First-principles data

Sc2SnSiO7 in Cm
functional: r2SCAN
cell volume V: 283.1 Å³
number of formula units Z: 2

FeNi3Ge4 in Pm
functional: r2SCAN
cell volume (8 atoms): 106.9 Å³

orthorhombic perovskite SrPbO3
functional: vdW-DF-cx
unit cell volume (20 atoms): 297.0 Å³

Pb2FeNbO6 in P4/mmm
functional: PBEsol
unit cell volume (10 atoms): 123.6 Å³

TiBi in Pm-3m
functional: PBEsol
volume of the unit cell (2 atoms): 41.90 Å³

AgSn2Te3 in Immm
functional: PET-OMat-S (machine-learned potential)
unit cell volume: 356.9 Å³
number of formula units Z: 2

B2 W0.5Mo0.5
functional: LDA
cell volume V (2 atoms): 30.35 Å³

TbCo4Ni3O12 in Im-3
functional: PBE+U
cell volume (Z = 2): 384.0 Å³

Bi-I
functional: PBE
unit cell volume (hexagonal axes): 220.2 Å³
number of atoms in the cell: 6
volume per atom: 36.70 Å³

NaNb3O6 in Immm
functional: r2SCAN+rVV10
unit cell volume: 473.6 Å³
number of atoms in the cell: 40
volume per atom: 11.84 Å³

perovskite SmScO3
functional: optB88-vdW
volume of the unit cell: 255.8 Å³
number of atoms in the cell: 20

GdCrTeO6 in P-31c
functional: r2SCAN+U
unit cell volume (Z = 2): 226.3 Å³
volume per atom: 12.57 Å³

LaPdZn2Si in Imm2
functional: PBEsol
volume of the unit cell: 183.0 Å³
number of formula units Z: 2

MgZn2O3 in C2/m
functional: rigid-ion Morse (force field)
volume of the conventional unit cell (24 atoms): 221.0 Å³

Hg4SeTe2S in Aem2
functional: SevenNet-0 (machine-learned potential)
cell volume V (32 atoms): 1051 Å³

Sb2O3 in P2_1/m
functional: HSE06+D3
volume of the conventional unit cell (10 atoms): 161.0 Å³